Computed values

AuPdCuSn [I-4m2]; PBEsol; conventional cell volume (8 atoms): 127.6 Å³; volume per atom: 15.95 Å³